MnSO3·3H2O (P212121) by r2SCAN+U+rVV10 -> conventional cell volume 507.9 Å³, number of formula units Z 4, volume per atom 9.070 Å³